Simulation summary

When GaZnIrNi (F-43m) is calculated with r2SCAN, the Ga 4s PDOS per atom integrated over occupied states is 1.2, the E_F-referenced center of mass of the occupied Ga 4s partial DOS is -8.10 eV, the Ga 4p PDOS per atom integrated over occupied states is 2.6 and the E_F-referenced center of mass of the occupied Ga 4p partial DOS is -4.78 eV.